{"formula": "ordered Cd0.5Zn0.5Te", "sg": "P3m1", "case": "neutral zinc self-interstitial (Zn_{i}), 36 atoms per supercell", "xc": "HSE06", "displacement d_max of the most displaced host atom [Å]": 0.086}